Calculated properties

Al₃Co₂ (I4/mmm, no. 139) by WC → conventional cell volume (Z = 2) 120.9 Å³
ordered BaAl₂Si₁.₅Ge₀.₅ (P4̄m2, no. 115) by r²SCAN → conventional cell volume (10 atoms) 222.4 Å³
VAu2 (Immm) by vdW-DF-cx (remark: not the ground state; doubtful: it relaxed to a cell whose proportions differ from the given one's by over 8%) → conventional cell volume (6 atoms) 97.79 Å³
Nb₂PdTe₆ (C2/m, no. 12) by r2SCAN+D3(BJ) → conventional cell volume 487.6 Å³, number of formula units Z 2
RhPd7 (Fm-3m) by SG4 → conventional cell volume (Z = 4) 460.0 Å³
ZnInSnN3 (C222) by r²SCAN → conventional cell volume 339.8 Å³, number of atoms in the cell 24
Ni₂La₂Li₅N₄ (I4/mmm, no. 139) by r²SCAN → conventional cell volume 389.7 Å³, number of atoms in the cell 26, volume per atom 14.99 Å³
BiAl₃Te₂ (I4/mmm, no. 139) by PBEsol → conventional cell volume (Z = 2) 295.3 Å³
Mg₂SrBa₂Sb₄ (C2/m, no. 12) by PET-OMAD-S (machine-learned potential) → conventional cell volume (Z = 2) 589.8 Å³, volume per atom 32.77 Å³
AlZr₄AsN₂ (P6̄m2, no. 187) by r²SCAN → conventional cell volume 129.4 Å³, number of formula units Z 1
LaAgCs₂I₆ (P3̄m1, no. 164) by r2SCAN+rVV10 → conventional cell volume (10 atoms) 437.2 Å³
Ti₂Zr₂Mg₃ (Cmmm, no. 65) by r²SCAN → conventional cell volume 299.9 Å³, number of atoms in the cell 14, volume per atom 21.42 Å³
Tl₃OBr (Pm3̄m, no. 221) by r2SCAN+rVV10 → conventional cell volume (5 atoms) 139.3 Å³, volume per atom 27.86 Å³
Ga₄Cu₁₆Sc₃Gd (P4̄3m, no. 215) by PBEsol → conventional cell volume (24 atoms) 329.0 Å³
Al₂Ni (C2/m, no. 12) by EAM (force field) → conventional cell volume 155.4 Å³, number of atoms in the cell 12
Ga₅IrLa (P4/mmm, no. 123) by LDA → conventional cell volume (Z = 1) 130.3 Å³